First-principles data

AgGaTe2 (space group I-42d), at 1 GPa | HSE06 | volumetric strain -2.126 %
elemental selenium (space group No. 166), P = 8 GPa | r2SCAN+D3(BJ) | volumetric strain -17.42 %